Simulation summary

## Nb-Ir compound NbIr (space group Pmma)
SevenNet-l3i5 (machine-learned potential) results
unit cell volume: 65.07 Å³
number of formula units Z: 2
volume per atom: 16.27 Å³

## B2 TiOs (space group Pm-3m)
PBEsol results
unit cell volume: 28.69 Å³
number of formula units Z: 1
volume per atom: 14.35 Å³

## B2 NiO
rigid-ion Morse (force field) results
remark: not the ground state
unit cell volume: 17.21 Å³
number of atoms in the cell: 2
volume per atom: 8.607 Å³

## indium vanadium oxide In₂V₂O₇ (space group Fd-3m)
r2SCAN+U results
unit cell volume: 953.9 Å³
number of atoms in the cell: 88
volume per atom: 10.84 Å³

## antifluorite Be₂C
AFQMC results
unit cell volume: 81.38 Å³
number of formula units Z: 4

## Hf₃GeO₈ (space group Pmm2)
PBEsol results
unit cell volume (12 atoms): 128.5 Å³
volume per atom: 10.71 Å³

## PtNiSi (space group I-4m2)
SevenNet-0 (machine-learned potential) results
unit cell volume: 85.44 Å³
number of formula units Z: 2

## Ge₇S₅SeTe (space group R3m)
r²SCAN results
unit cell volume (hexagonal axes, Z = 3): 943.2 Å³